Computed values

zinc chromium sulfide (ZnCr$_{2}$S$_{4}$) in Imma, no. 74, double counting: following, kelvin: 600; PBEsol+DMFT at 600 K, paramagnetic; paramagnetic bandgap E$_{g}$ calculated with DMFT 0.6 eV; largest screened local moment along one axis from paramagnetic DMFT 3.1 μ_B; largest single-axis instantaneous local moment from dynamical mean-field theory 3.32 μ_B
Mn$_{2}$Fe$_{2}$O$_{5}$F$_{3}$ in Amm2, no. 38, double counting: following, kelvin: 600; PBEsol+DMFT at 600 K, paramagnetic; paramagnetic bandgap E$_{g}$ calculated with DMFT 1.6 eV; largest screened local moment along one axis from paramagnetic DMFT 4.7 μ_B; largest single-axis instantaneous local moment from dynamical mean-field theory 4.76 μ_B